Simulation summary

Sr2CrOsO6 (space group P4/mcc, tetragonal) was studied in r2SCAN+U with spin-orbit coupling, where its magnetic canting angle θ equals 2.00 deg and its weak ferromagnetic moment per magnetic atom equals 0.086 μ_B.